First-principles data

BaCaMgIn (F4̄3m, cubic) | r²SCAN (remark: metallic, and in good metals electrons carry most of the heat) | bulk over shear modulus 1.65 | longitudinal sound speed 3.51 km/s | transverse sound speed 2.03 km/s | mean sound speed 2.26 km/s | Debye temperature 207 K | minimum lattice thermal conductivity 0.40 W/(m K)
K3SbTe3 (P213) | r2SCAN+rVV10 | bulk over shear modulus 1.74 | longitudinal sound speed 2.49 km/s | transverse sound speed 1.42 km/s | mean sound speed 1.58 km/s | Debye temperature 138 K | minimum lattice thermal conductivity 0.26 W/(m K)
SrLa₃MgAlO₈ (Amm2, orthorhombic) | r²SCAN | bulk over shear modulus 1.71 | longitudinal sound speed 6.65 km/s | transverse sound speed 3.81 km/s | mean sound speed 4.23 km/s | Debye temperature 534 K | minimum lattice thermal conductivity 1.4 W/(m K)
TiCrFeAl (F4̄3m, cubic) | r²SCAN | bulk over shear modulus 1.30 | longitudinal sound speed 7.12 km/s | transverse sound speed 4.38 km/s | mean sound speed 4.83 km/s | Debye temperature 608 K | minimum lattice thermal conductivity 1.6 W/(m K)
CsVP₂O₇ (P2₁/c, monoclinic) | r2SCAN+U | bulk over shear modulus 1.46 | longitudinal sound speed 5.66 km/s | transverse sound speed 3.39 km/s | mean sound speed 3.75 km/s | Debye temperature 460 K | minimum lattice thermal conductivity 1.2 W/(m K)
Sr₂RhHfO₆ (Fm3̄m, cubic) | r²SCAN (remark: metallic, and in good metals electrons carry most of the heat) | bulk over shear modulus 1.91 | longitudinal sound speed 6.59 km/s | transverse sound speed 3.66 km/s | mean sound speed 4.07 km/s | Debye temperature 517 K | minimum lattice thermal conductivity 1.4 W/(m K)
Nb₂RhTe₄ (C2/m, monoclinic) | r²SCAN (remark: metallic, and in good metals electrons carry most of the heat) | bulk over shear modulus 1.94 | longitudinal sound speed 4.18 km/s | transverse sound speed 2.31 km/s | mean sound speed 2.58 km/s | Debye temperature 268 K | minimum lattice thermal conductivity 0.60 W/(m K)
Mg₃RhAg₂In₃ (P6̄2m, hexagonal) | r²SCAN (remark: metallic, and in good metals electrons carry most of the heat) | bulk over shear modulus 2.41 | longitudinal sound speed 4.10 km/s | transverse sound speed 2.12 km/s | mean sound speed 2.37 km/s | Debye temperature 263 K | minimum lattice thermal conductivity 0.64 W/(m K)
Ba2Gd(BO3)2Cl (P21/m) | r²SCAN | bulk over shear modulus 2.47 | longitudinal sound speed 4.81 km/s | transverse sound speed 2.46 km/s | mean sound speed 2.76 km/s | Debye temperature 324 K | minimum lattice thermal conductivity 0.84 W/(m K)
Nd₂MoO₄(SeO₃)₂ (P1̄, triclinic) | r²SCAN | bulk over shear modulus 1.86 | longitudinal sound speed 4.82 km/s | transverse sound speed 2.69 km/s | mean sound speed 3.00 km/s | Debye temperature 365 K | minimum lattice thermal conductivity 0.95 W/(m K)
MnTaS₄ (C2/m, monoclinic) | r2SCAN+rVV10 (remark: metallic, and in good metals electrons carry most of the heat) | bulk over shear modulus 1.55 | longitudinal sound speed 3.69 km/s | transverse sound speed 2.18 km/s | mean sound speed 2.41 km/s | Debye temperature 266 K | minimum lattice thermal conductivity 0.62 W/(m K)
Mg₂In₂Bi₃ (P1̄, triclinic) | r2SCAN+rVV10 (remark: metallic, and in good metals electrons carry most of the heat) | bulk over shear modulus 2.78 | longitudinal sound speed 2.76 km/s | transverse sound speed 1.36 km/s | mean sound speed 1.53 km/s | Debye temperature 148 K | minimum lattice thermal conductivity 0.32 W/(m K)
SrCaZnSbAs (Cmc2₁, orthorhombic) | r2SCAN+rVV10 | bulk over shear modulus 1.44 | longitudinal sound speed 4.38 km/s | transverse sound speed 2.63 km/s | mean sound speed 2.91 km/s | Debye temperature 290 K | minimum lattice thermal conductivity 0.60 W/(m K)
Ir2In2Ga (Immm) | r²SCAN (remark: metallic, and in good metals electrons carry most of the heat) | bulk over shear modulus 2.51 | longitudinal sound speed 4.37 km/s | transverse sound speed 2.23 km/s | mean sound speed 2.50 km/s | Debye temperature 284 K | minimum lattice thermal conductivity 0.72 W/(m K)
La₂Rh₂O₇ (Fd3̄m, cubic) | r²SCAN (remark: metallic, and in good metals electrons carry most of the heat) | bulk over shear modulus 2.51 | longitudinal sound speed 6.47 km/s | transverse sound speed 3.30 km/s | mean sound speed 3.70 km/s | Debye temperature 468 K | minimum lattice thermal conductivity 1.3 W/(m K)
ScMgHfAg (P4mm, tetragonal) | r²SCAN (remark: metallic, and in good metals electrons carry most of the heat) | bulk over shear modulus 1.95 | longitudinal sound speed 4.19 km/s | transverse sound speed 2.31 km/s | mean sound speed 2.58 km/s | Debye temperature 279 K | minimum lattice thermal conductivity 0.65 W/(m K)
Y₃MgIn₂ (P4/mmm, tetragonal) | r²SCAN (remark: metallic, and in good metals electrons carry most of the heat) | bulk over shear modulus 1.88 | longitudinal sound speed 4.23 km/s | transverse sound speed 2.36 km/s | mean sound speed 2.63 km/s | Debye temperature 262 K | minimum lattice thermal conductivity 0.56 W/(m K)
ScHfCu6 (Pmm2) | r²SCAN (remark: metallic, and in good metals electrons carry most of the heat) | bulk over shear modulus 3.22 | longitudinal sound speed 4.61 km/s | transverse sound speed 2.16 km/s | mean sound speed 2.43 km/s | Debye temperature 301 K | minimum lattice thermal conductivity 0.86 W/(m K)
NbV₂O₆ (P1, triclinic) | r2SCAN+U | bulk over shear modulus 2.06 | longitudinal sound speed 7.25 km/s | transverse sound speed 3.93 km/s | mean sound speed 4.39 km/s | Debye temperature 580 K | minimum lattice thermal conductivity 1.7 W/(m K)
CaTaF7 (P21/m) | r²SCAN | bulk over shear modulus 2.43 | longitudinal sound speed 4.32 km/s | transverse sound speed 2.23 km/s | mean sound speed 2.49 km/s | Debye temperature 324 K | minimum lattice thermal conductivity 0.93 W/(m K)
V6RhIr (Pm-3) | r²SCAN (remark: metallic, and in good metals electrons carry most of the heat) | bulk over shear modulus 1.96 | longitudinal sound speed 6.66 km/s | transverse sound speed 3.67 km/s | mean sound speed 4.09 km/s | Debye temperature 512 K | minimum lattice thermal conductivity 1.4 W/(m K)
Ca₂NiRhGa (Imm2, orthorhombic) | r²SCAN (remark: metallic, and in good metals electrons carry most of the heat) | bulk over shear modulus 2.22 | longitudinal sound speed 4.72 km/s | transverse sound speed 2.50 km/s | mean sound speed 2.80 km/s | Debye temperature 308 K | minimum lattice thermal conductivity 0.74 W/(m K)
Ca₅LaAu₆ (Cmmm, orthorhombic) | r²SCAN (remark: metallic, and in good metals electrons carry most of the heat) | bulk over shear modulus 2.48 | longitudinal sound speed 3.20 km/s | transverse sound speed 1.64 km/s | mean sound speed 1.84 km/s | Debye temperature 190 K | minimum lattice thermal conductivity 0.43 W/(m K)
Zr₂AgIn (I4/mmm, tetragonal) | r²SCAN (remark: metallic, and in good metals electrons carry most of the heat) | bulk over shear modulus 2.05 | longitudinal sound speed 4.50 km/s | transverse sound speed 2.45 km/s | mean sound speed 2.73 km/s | Debye temperature 294 K | minimum lattice thermal conductivity 0.69 W/(m K)